Calculated properties

| formula | space group | case | functional | remark | result |
|---|---|---|---|---|---|
| Mn2CoGe | Imm2 | V_{Mn}^0, 2b site (0, 0.5, 0.25), under Mn-rich conditions | r2SCAN | - | unrelaxed formation energy E_f 0.95 eV; change in total magnetic moment 3.3 μB |
| Zr3TiAs4 | P3m1 | 2.5 GPa | HSE12 | - | theoretical bandgap 0.00 eV |
| BaAu2P4 | Fddd | hole carriers | r²SCAN with spin–orbit coupling | The undoped crystal's own electrons and holes change the coefficient by 10 μV/K or more up to 10¹⁸ per cm³ at 600 K and up to 10¹⁹ at 900 K, and the second set's often at heavier doping and lower temperature too. Those values hang on the gap, and on giving electrons and holes the same relaxation time. r2SCAN usually makes a gap too narrow. HSE06 gives these bands a gap of 0.74 eV | absolute Seebeck coefficient S(T = 600 K) at doping level N = 1e+18 cm⁻³ 360 uV/K; absolute Seebeck coefficient S(T = 600 K) at doping level N = 1e+19 cm⁻³ 380 uV/K; absolute Seebeck coefficient S(T = 600 K) at doping level N = 1e+20 cm⁻³ 190 uV/K; absolute Seebeck coefficient S(T = 600 K) at doping level N = 1e+21 cm⁻³ 42 uV/K |
| Cs3VO4 | Pmmn | - | HSE06 | - | theoretical bandgap 5.35 eV |
| K2Sm2IrO7 | R-3c | - | r2SCAN | - | shortest Ir–O bond length 1.93 Å; shortest Sm–O bond length 2.23 Å; shortest K–O bond length 2.65 Å |
| Li2CaThTe4 | P2/m | - | r²SCAN with spin–orbit coupling | - | valence-band spin splitting 0.00 meV; spin-splitting coefficient α_VB 0.00 eV Å; spin-orbit-induced spin splitting in the conduction band 0.00 meV; spin-splitting strength α in the conduction band 0.00 eV Å |
| Zr9Ni2P4 | P4/mbm | - | r2SCAN | - | compression modulus 146 GPa |
| MnRh3H4 | Pm-3m | - | r2SCAN | - | 3d orbital population per Mn atom (occupied states) 5.5; E_F-referenced center of mass of the occupied Mn 3d partial DOS -3.16 eV; 4d orbital population per Rh atom (occupied states) 8.4; E_F-referenced center of mass of the occupied Rh 4d partial DOS -2.79 eV; 1s orbital population per H atom (occupied states) 1.1; E_F-referenced center of mass of the occupied H 1s partial DOS -7.86 eV |
| Mg3AgAu | Pm-3m | - | r2SCAN | - | wavelength of the dip in R(λ) 400 nm; R_min at the reflectivity dip 59 % |
| 1T-HfSe2 | - | - | rev-vdW-DF2 | - | mean atomic volume 24.8 A^3/atom |
| Tl2TcBrCl6 | P1 | - | r²SCAN+rVV10 | - | hole eff. mass (25° from [011]) 3.1 m0; hole eff. mass (9° from [01−1]) 4.6 m0; hole effective mass at 17° from the a* axis 8.1 m0 |
| PmHTe | P-6m2 | - | r2SCAN | - | EFG V_zz (H) -0.36 ×10²¹ V/m²; H quadrupolar asymmetry parameter η_Q 0.00; magnitude of e²qQ/h at the H site 0.025 MHz; frequency of the uppermost H NQR line 0.019 MHz; EFG V_zz (Te) 7.73 ×10²¹ V/m²; Te quadrupolar asymmetry parameter η_Q 0.00 |
| rock salt TiN | - | - | r2SCAN | - | interband contribution to ε_2 at 0.5 eV 27; interband contribution to ε_2 at 0.75 eV 11; interband contribution to ε_2 at 1 eV 5.2; interband contribution to ε_2 at 1.25 eV 3.7; interband contribution to ε_2 at 1.5 eV 1.8; interband contribution to ε_2 at 2 eV 1.6 |
| SrHgIn2Ge | I4mm | -2.4% biaxial strain in the (110) plane | PET-MAD-S 1.6 (machine-learned potential) | - | lowest ω_opt(Γ) (< 0 if imaginary) 30.62 cm^-1 |
| LaYPt4Ge4 | P4mm | - | r2SCAN | - | formation energy per atom -0.98 eV per atom |
| phi-Mn3Al10 | - | (10-10) facet, terminated by 2 Al over 2 Al and Mn | r2SCAN | - | magnetic moment within the atomic spheres of the uppermost Mn atoms 3.67 μB |
| Ba4Sb2O | P21/m | - | r²SCAN+rVV10 | - | average Bader volume per Ba atom 31.5 Å³; average Bader volume per Sb atom 60.2 Å³; average Bader volume per O atom 17.0 Å³ |
| Al2IrO6 | P4_2/mnm | - | r2SCAN | - | mean atomic volume 9.5 A^3/atom |
| ZrSnS3 | Pnma | - | r²SCAN and r²SCAN+rVV10 | - | highest infrared-active longitudinal optical mode frequency 339 cm^-1 |
| BiP5 | Cmc2_1 | - | HSE06 | - | theoretical bandgap 0.59 eV |
| CsNaTe | P4/nmm | T/K = 300 | r²SCAN+rVV10 | - | force from third-order IFCs as % of that from second-order IFCs at classical thermal displacements 26; percentage contribution of four-phonon processes to the scattering of heat-carrying phonons 16; off-diagonal contribution to lattice thermal conductivity in percent 4 |
| FrYbCdTe3 | Cmcm | - | r²SCAN+rVV10 | - | formation energy per atom -1.17 eV per atom |
| La4ScAg | P4/mmm | - | r2SCAN | - | Sc local moment -0.80 μB; Ag local moment -0.04 μB |
| Ba2Pd2Zn | Immm | - | r2SCAN | - | shear modulus of elasticity 13.5 GPa; tensile modulus 36.3 GPa; Poisson ratio (ν) 0.35; crystallographic density D_x 6.88 g/cc; bulk modulus (K) 36.8 GPa; universal anisotropy index A^U 0.95 |
| RhSn2 | Fm-3m | - | PBEsol+DMFT | - | highest long-lived on-site d-electron moment in the paramagnetic (PM) phase 0.000 μB; maximum equal-time d-shell moment 1.108 μB; mass enhancement m*/m 1.029 |
| Sc8C3Se2 | C2/m | - | r2SCAN | - | bare plasma frequency ω_pl 2.14 eV; RMS Fermi velocity 2.28 ×10⁵ m/s; product of resistivity and mean free path 26.0 ×10⁻¹⁶ Ω m²; minimum unscreened plasma frequency 2.00 eV; maximum plasma frequency 2.26 eV; product of bulk resistivity and mean free path (ρ_0λ) along the optimal axis 24.3 ×10⁻¹⁶ Ω m² |
| Sr2Pd2Ag | P4/mbm | (100) facet, 18.5 Å slab | LDA | doubtful: it includes the strain energy of another functional's geometry | surface energy γ 0.93 J/m^2 |
| Ca2MoO4 | Pbca | T/K = 600 | r²SCAN+U | - | single-grain lattice thermal conductivity κ_l (a axis, 100 nm grain) 2.9 W/mK; κ_L ∥ b (within one 100 nm grain) 2.8 W/mK; lattice thermal conductivity along the c axis within a single 100 nm grain 2.5 W/mK |
| LaYPd2As2 | P-3m1 | (0001) facet, terminated by a half layer of La over As | r2SCAN | - | surface energy γ 1.33 J/m^2 |
| AcSi | Cmcm | (041) surface | r²SCAN+rVV10 | - | surface energy γ 0.94 J/m^2 |
| Hg(AsF6)F | P2_1/c | - | r²SCAN+rVV10 | - | electron m* (∥ c) 0.42 m0; conduction-band effective mass along the bc-plane normal 0.76 m0; electron effective mass along b 0.82 m0 |
| TaB(001) [Cmcm]/BaB2Se6(001) [Cmce] interface | - | - | r²SCAN+rVV10 | this method failed a lab check: work of separation | work of separation per unit area 1.99 J/m^2 |